{"formula": "CaGa2Si2O8", "sg": "P-1", "case": "gap: HSE06, wavelength: 589, thickness: 500", "xc": "r²SCAN+rVV10", "calculated Kane energy EP of the lowest direct interband transition [eV]": 0.00}
{"formula": "Ca3Ga2N4", "sg": "C2/c", "case": "vacant Ca site, site 4e at 0 0.1 0.25", "xc": "r²SCAN with HSE06 band edges", "E_ZPL (electron capture, initial charge -1) [eV]": 2.77, "relaxation energy for electron capture in charge state -1 [eV]": 0.54, "avg. phonon energy (e⁻ capture at q = -1) [meV]": 51, "lower bound on the Huang–Rhys factor S for electron capture in charge state -1": 10.6, "classical electron capture barrier ΔEb (initial charge -1) [eV]": 2.28, "PL peak position for radiative electron capture by the -1 charge state [eV]": 2.23}